Computed values

formula  space group  case  functional  remark  result
orthorhombic gadolinium scandate  -  -  PBEsol  -  wavenumber ν̃ of the most intense IR line 331 cm-1; intensity of the strongest infrared line 664 km/mol; sum of IR intensities 5428 km/mol; max. polar LO freq. 664 cm-1
antifluorite sodium sulfide  Fm-3m  fluorine atom occupying a sulfur lattice site (FS)  r2SCAN with HSE06 band edges  -  (1+/0) donor level above the valence band 2.93 eV; donor ionization energy (1+/0) 0.60 eV
VCu23O24  P-1  -  r2SCAN+U  -  density 6.05 g cm⁻³; ΔE vs. competing phases 56 meV per atom
MnAu5  P4/mmm  -  r2SCAN  -  average Bader volume of Mn 10.9 Å3; average Bader volume of Au 18.5 Å3
Ti3CSbN  P-3m1  -  r2SCAN  -  minimum titanium–nitrogen bond distance d_min 2.08 angstrom; minimum titanium–carbon bond distance d_min 2.10 angstrom; minimum titanium–antimony bond distance d_min 2.87 angstrom
Suzuki-type Li6MgBr8  Fm-3m  electrons  r2SCAN + SOC  -  thermoelectric power (TEP) at 600 K with doping of 1e+18 per cubic centimetre -448 μV/K; thermoelectric power (TEP) at 600 K with doping of 1e+19 per cubic centimetre -255 μV/K; thermoelectric power (TEP) at 600 K with doping of 1e+20 per cubic centimetre -94 μV/K
Ti2Nb2Ru  R-3m  -  PBEsol  -  lowest optical-branch frequency at the BZ center (negative for an imaginary mode) 159.0 cm-1
In2SnGeSe4  P2/m  -  HSE06  -  N(E) within ~0.2 eV of EF 0.359 states/eV per atom
glassy 50Ta2O5·35Nb2O5·15La2O3  -  -  r2SCAN+rVV10  a learned potential made the glass  high-frequency dielectric constant 4.36; static dielectric constant κ 21.2
hafnium pyroarsenate (HfAs2O7)  P21/c  cobalt atom occupying a hafnium lattice site (CoHf)  r2SCAN with HSE06 band edges  further charges may be stable  unpaired electron count at charge +1 2; unpaired electron count at charge -1 0.00; unpaired electron count at charge -2 3
Cu4GaAl  C2/m  -  r2SCAN  -  average Bader volume of Cu 13.3 Å3; average Bader volume of Ga 13.7 Å3; average Bader volume of Al 7.2 Å3
Zn3Ag2F8  C2/m  self-trapped hole polaron  r2SCAN  -  self-trapping energy EST 1.35 eV; energy level above the valence band maximum 2.82 eV; structural distortion energy ΔE_dist 1.47 eV; hopping barrier 0.43 eV
H5O9AgS2  P21/c  -  r2SCAN+rVV10  -  mean Bader charge on silver atoms 0.81 e; mean Bader charge on hydrogen atoms 0.68 e; mean Bader charge on sulfur atoms 4.04 e; mean Bader charge on oxygen atoms -1.37 e
Ca3In3Ga  C2/m  -  r2SCAN  -  Vzz at the Ga nucleus -1.83 ×10²¹ V/m²; quadrupole asymmetry parameter for gallium 0.80; modulus of the gallium nuclear quadrupole coupling e²Qq/h 7.57 MHz; maximum gallium nuclear quadrupole resonance (NQR) frequency 4.17 MHz
P-3m1 HfS2(0001) on P63/m Si3N4(0001)  -  -  r2SCAN+rVV10  -  work of separation 1.24 J m⁻²; minimum distance across the interface d_min 2.10 angstrom; interfacial dipole energy -0.41 eV
chalcopyrite cadmium germanium arsenide  I-42d  -  SevenNet-l3i5 (machine-learned potential)  -  lowest optical-branch frequency at the BZ center (negative for an imaginary mode) 47.19 cm-1
C5H5CuN3O6  C2/c  -  r2SCAN+rVV10 shifted to the HSE06 gap  -  RI (long-wavelength limit) 1.71; electronic contribution to the dielectric constant 2.94; refractive index at 589 nm 1.75; birefringence Δn at long wavelengths 0.202; optical birefringence at 589 nm 0.221; constringence 27
Hf3CaN4  Cmmm  -  r2SCAN  -  shear elastic modulus 176 GPa; Young's modulus 423 GPa
Cs2BaF4  I4/mmm  -  r2SCAN  -  volume 27.1 Å³ per atom
Ba2CaPt4Sn3  P-4m2  -  r2SCAN  -  worst-axis resistivity scaling figure of merit ρ0 × λ 30.3 ×10⁻¹⁶ Ω m²
In2UO6  P321  -  r2SCAN  -  total magnetic moment per atom 0.00 μ_B/atom
TlNa3O2  Pnma  -  r2SCAN  -  shear elastic modulus 28.0 GPa; Young's modulus 68.8 GPa; ν 0.23; density 4.97 g cm⁻³; incompressibility K 42.3 GPa; A^U 0.04
CoLaC  P21/c  -  r2SCAN  -  absorptive part of the interband relative permittivity at 3 eV 14; absorptive part of the interband relative permittivity at 5 eV 9.1
Mo4TiHf12Sc7N24  P1  -  r2SCAN  -  volume 11.2 Å³ per atom